Computed values

At the r2SCAN level, CoAl2 [I4/mmm] shows a plasma frequency of 4.24 eV, a rms Fermi velocity of 7.29 ×10⁵ m/s, a resistivity times mean free path of 26.3 ×10⁻¹⁶ Ω m², a lowest plasma frequency of 3.33 eV, a highest plasma frequency of 4.62 eV and a resistivity times mean free path along best axis of 22.4 ×10⁻¹⁶ Ω m².
According to HSE06, an Y-site vacancy next to a Si atom occupying an Y lattice site in cubic yttrium oxide [Ia-3] (remark: the host may rearrange around Si_Y–v_Y(+1); the host may rearrange around Si_Y–v_Y(0)) has a metastable transition level above valence band (+1/0) of 1.84 eV and a metastable transition level below conduction band (+1/0) of 3.82 eV.
According to r2SCAN, monoclinic strontium metaniobate (at T = 600 K) has a lattice thermal conductivity (a) of 3.0 W/(m K), a lattice thermal conductivity (b) of 2.1 W/(m K) and a lattice thermal conductivity (c) of 2.2 W/(m K).
At the r²SCAN+rVV10 level, melt-quenched amorphous 84.9SnO2–3.8Al2O3–3.8In2O3–7.5ZnO (mol%) (remark: a learned potential made the glass; this method failed its lab check; its conductivities tend to be low) shows a Allen-Feldman thermal conductivity (100 K) of 0.436 W/(m K), a Allen-Feldman thermal conductivity (150 K) of 0.586 W/(m K), a Allen-Feldman thermal conductivity (200 K) of 0.691 W/(m K), a Allen-Feldman thermal conductivity (250 K) of 0.765 W/(m K), a Allen-Feldman thermal conductivity (400 K) of 0.883 W/(m K) and a Allen-Feldman thermal conductivity (500 K) of 0.919 W/(m K).